Computed values

DFT (r2SCAN) predicts that K3La(AsO4)2 (P21, no. 4) has a powder d of 0.15 pm/V, a largest d with pump and harmonic polarised alike of 0.23 pm/V and a Miller ratio of 0.022 pm/V.

DFT (r2SCAN) predicts that the (111) facet of iron monoboride (Cmcm, no. 63) has a surface energy of 2.2 J/m2.

DFT (r2SCAN) gives Sr2Pt3AuSi4 (P-4m2, no. 115) a lattice constant a of 4.333 Å and a lattice constant c of 9.948 Å.

r²SCAN+U gives FeIn3Ti2O10 (P21, no. 4) a bulk over shear modulus of 2.12, a longitudinal sound speed of 7.29 km/s, a transverse sound speed of 3.93 km/s, a mean sound speed of 4.39 km/s, a Debye temperature of 580 K and a minimum lattice thermal conductivity of 1.7 W/(m K).